DFT (r2SCAN) run on BeAl2SnAs4 [#82] finished: density = 4.42 g/cm3, decomposition energy ΔEd (compound minus competing phases) = 7 meV/atom, E_coh per atom = 3.65 eV per atom
DFT (r2SCAN) run on TlSrHfTaO6 [F-43m] finished: density = 9.11 g/cm3, decomposition energy ΔEd (compound minus competing phases) = 38 meV/atom, E_coh per atom = 6.56 eV per atom
DFT (r2SCAN) run on BeAl2C2 [#164] finished: density = 2.934 g/cm3, mean nearest-neighbour (NN) spacing = 2.021 Å, cell length a = 3.301 Å, length of lattice vector c = 5.217 Å, avg. NN distance at the Be site (12 neighbors) = 2.428 Å
DFT (PBEsol) run on In2AlSb3 [#119] finished: density = 5.257 g/cm3, mean nearest-neighbour (NN) spacing = 2.751 Å, cell length a = 4.530 Å, length of lattice vector c = 19.15 Å, avg. NN distance at the In site (4 neighbors) = 2.809 Å
DFT (PBE) run on Ti2NiB2H [#65] finished: density = 5.39 g/cm3, decomposition energy ΔEd (compound minus competing phases) = 42 meV/atom, E_coh per atom = 5.74 eV per atom, electronic density of states at the Fermi level N(EF) = 0.36 per eV per atom
r2SCAN+U run on MnPuF6 [#225] finished: density = 4.51 g/cm3, decomposition energy ΔEd (compound minus competing phases) = -4 meV/atom
r2SCAN+rVV10 run on KAgTe [#194] finished: density = 4.95 g/cm3, decomposition energy ΔEd (compound minus competing phases) = -32 meV/atom, E_coh per atom = 2.94 eV per atom
DFT (r2SCAN) run on AcAlS3 [P63/mmc] finished: density = 5.55 g/cm3, decomposition energy ΔEd (compound minus competing phases) = 149 meV/atom, E_coh per atom = 4.99 eV per atom
DFT (r2SCAN) run on HfTaO3N [#4] finished: density = 10.46 g/cm3, decomposition energy ΔEd (compound minus competing phases) = 52 meV/atom, E_coh per atom = 7.54 eV per atom
DFT (r2SCAN) run on ZrH [Pnma] finished: density = 5.87 g/cm3, decomposition energy ΔEd (compound minus competing phases) = 131 meV/atom, E_coh per atom = 4.37 eV per atom, electronic density of states at the Fermi level N(EF) = 0.65 per eV per atom
DFT (r2SCAN) run on Cu2IO6 [#136] finished: density = 6.16 g/cm3, decomposition energy ΔEd (compound minus competing phases) = 20 meV/atom, E_coh per atom = 3.34 eV per atom, electronic density of states at the Fermi level N(EF) = 0.25 per eV per atom
DFT (PBEsol) run on cubic ZrAl3 finished: density = 4.231 g/cm3, mean nearest-neighbour (NN) spacing = 2.880 Å, average bond length from Zr to its 12 closest atoms = 2.880 Å, average bond length from Al to its 12 closest atoms = 2.880 Å [expt.: ZrAl3 (tetragonal, I4/mmm): density = 4.1 g/cm³]
r2SCAN+rVV10 run on LiCdI3 [#160], no spin finished: density = 4.85 g/cm3, E_coh per atom = 2.39 eV per atom
r2SCAN+rVV10 run on FeNbO4 [#109] finished: density = 5.35 g/cm3, decomposition energy ΔEd (compound minus competing phases) = 31 meV/atom, E_coh per atom = 6.25 eV per atom
DFT (r2SCAN) run on Pb2DyTaO6 [R3] finished: density = 9.65 g/cm3, decomposition energy ΔEd (compound minus competing phases) = 48 meV/atom
DFT (r2SCAN) run on half-Heusler ZrIrAs finished: density = 10.37 g/cm3, decomposition energy ΔEd (compound minus competing phases) = -44 meV/atom, E_coh per atom = 6.29 eV per atom
DFT (PBEsol) run on Li2ZnAl2O5 [#9] finished: density = 3.39 g/cm3
DFT (r2SCAN) run on YbFe2Si2 [#139] finished: density = 7.41 g/cm3, decomposition energy ΔEd (compound minus competing phases) = -40 meV/atom, E_coh per atom = 4.62 eV per atom, electronic density of states at the Fermi level N(EF) = 0.87 per eV per atom
r2SCAN+rVV10 run on Mg4NiS5 [#166] finished: density = 3.13 g/cm3, decomposition energy ΔEd (compound minus competing phases) = 36 meV/atom, E_coh per atom = 4.18 eV per atom
DFT (PBEsol) run on Na3Li [Fm-3m] finished: density = 0.975 g/cm3, mean nearest-neighbour (NN) spacing = 3.475 Å, cell length a = 8.026 Å, average bond length from Li to its 8 closest atoms = 3.475 Å, average bond length from Na to its 8 closest atoms = 3.475 Å
DFT (r2SCAN) run on RbAuS2 [P4/mbm] finished: density = 5.36 g/cm3, E_coh per atom = 3.23 eV per atom
r2SCAN+rVV10 run on beta-BiI [#12] finished: density = 6.89 g/cm3, E_coh per atom = 2.33 eV per atom
DFT (r2SCAN) run on BaCu2O2 [I41/amd] finished: density = 5.98 g/cm3, decomposition energy ΔEd (compound minus competing phases) = -4 meV/atom, E_coh per atom = 4.60 eV per atom
DFT (r2SCAN) run on SrMnO3 [#62] finished: density = 5.06 g/cm3, decomposition energy ΔEd (compound minus competing phases) = 29 meV/atom, E_coh per atom = 5.31 eV per atom
DFT (PBE) run on TiMn2Si6 [#21] finished: density = 4.87 g/cm3, decomposition energy ΔEd (compound minus competing phases) = 72 meV/atom, E_coh per atom = 4.87 eV per atom
r2SCAN+U+rVV10 run on VF4 [#64] finished: density = 3.46 g/cm3, decomposition energy ΔEd (compound minus competing phases) = -32 meV/atom [expt.: VF4 (hexagonal): density = 3.25 g/cm³ (X-ray density)]
DFT (PBEsol) run on NaAg2 [#227], +1% biaxial strain in the (001) plane finished: density = 6.490 g/cm3, mean nearest-neighbour (NN) spacing = 2.928 Å, min. Na–1NN distance = 3.234 Å, distance from Na to its farthest first-shell neighbor = 3.411 Å, ε⊥ (normal to the (001) plane) = -1.026 %
DFT (PBE) run on K4GeO4 [C2/c] finished: density = 2.78 g/cm3, decomposition energy ΔEd (compound minus competing phases) = -62 meV/atom, E_coh per atom = 3.83 eV per atom
DFT (LDA) run on SrYPd2 [#123] finished: density = 7.40 g/cm3, electronic density of states at the Fermi level N(EF) = 0.52 per eV per atom
r2SCAN+U run on MnOF [P41212] finished: density = 4.62 g/cm3
DFT (r2SCAN) run on Ba3Y(PO4)3 [#161] finished: density = 4.36 g/cm3, decomposition energy ΔEd (compound minus competing phases) = 40 meV/atom, E_coh per atom = 6.03 eV per atom
r2SCAN+rVV10 run on LaAuO [#62] finished: density = 10.21 g/cm3, E_coh per atom = 5.86 eV per atom